Calculated properties

Task: estimate the r2SCAN result for SrHfZrIr2 (space group I-4m2).
Answer: mean Bader charge (Sr) 1.35 e, mean Bader charge (Hf) 1.44 e, mean Bader charge (Zr) 1.47 e and mean Bader charge (Ir) -2.13 e

Q: What does r2SCAN give for CoMo2S4 (space group C2/c)?
A: The mean Bader charge (Co) is 0.90 e, the mean Bader charge (Mo) is 1.24 e and the mean Bader charge (S) is -0.85 e.

Q: What does r2SCAN+U give for Cs1 F6 Mo1 Pb1 (space group Imma)?
A: The mean Bader charge (Cs) is 0.94 e, the mean Bader charge (Pb) is 1.62 e, the mean Bader charge (Mo) is 2.16 e and the mean Bader charge (F) is -0.79 e.

Task: estimate the r2SCAN result for Rh2 Sr1 Zn3 (space group P6/mmm).
Answer: mean Bader charge (Sr) 1.38 e, mean Bader charge (Rh) -0.80 e and mean Bader charge (Zn) 0.07 e

Task: estimate the r2SCAN result for N2 Ta1 Ti1 (space group P4/mmm).
Answer: mean Bader charge (Ti) 1.73 e, mean Bader charge (Ta) 2.09 e and mean Bader charge (N) -1.91 e

Task: estimate the r2SCAN result for Al15 Ca2 Mg2 (space group R-3m).
Answer: mean Bader charge (Ca) 1.35 e, mean Bader charge (Mg) 1.51 e and mean Bader charge (Al) -0.38 e

Task: estimate the r2SCAN result for NiPd3Au2 (space group Cmmm).
Answer: mean Bader charge (Ni) 0.40 e, mean Bader charge (Pd) -0.05 e and mean Bader charge (Au) -0.13 e

Q: What does r2SCAN give for In1 Rh2 Sr2 Zn1 (space group Ibam)?
A: The mean Bader charge (Sr) is 1.27 e, the mean Bader charge (Rh) is -1.44 e, the mean Bader charge (Zn) is 0.11 e and the mean Bader charge (In) is 0.25 e.

Task: estimate the r2SCAN+rVV10 result for C14H34N12O12S4 (space group P-1).
Answer: mean Bader charge (C) 0.48 e, mean Bader charge (H) 0.37 e, mean Bader charge (O) -1.41 e, mean Bader charge (N) -1.32 e and mean Bader charge (S) 3.36 e

Task: estimate the r2SCAN+rVV10 result for Al1 As3 Cl4 S5 (space group P2_1/m).
Answer: mean Bader charge (Al) 2.46 e, mean Bader charge (As) 0.93 e, mean Bader charge (S) -0.40 e and mean Bader charge (Cl) -0.81 e

Task: estimate the r2SCAN result for ordered Cs1.5K0.5TcO4 (space group C2/m).
Answer: mean Bader charge (Cs) 0.88 e, mean Bader charge (K) 0.87 e, mean Bader charge (Tc) 2.34 e and mean Bader charge (O) -1.02 e

Task: estimate the r2SCAN result for I1 K1 O6 Sn1 (space group P312).
Answer: mean Bader charge (K) 0.90 e, mean Bader charge (Sn) 2.57 e, mean Bader charge (I) 3.59 e and mean Bader charge (O) -1.18 e